First-principles data

With DFT (r2SCAN), we obtain for monoclinic Cu<sub>2</sub>MnSnSe<sub>2</sub>S<sub>2</sub> [C2] a nearest neighbours (Cu–S) of 2.28 Å, a nearest neighbours (Mn–S) of 2.42 Å, a nearest neighbours (Cu–Se) of 2.44 Å and a nearest neighbours (Sn–S) of 2.46 Å.
Calculations on chalcopyrite GaAlN<sub>2</sub> with DFT (r2SCAN) yield a nearest neighbours (Al–N) of 1.89 Å and a nearest neighbours (Ga–N) of 1.95 Å.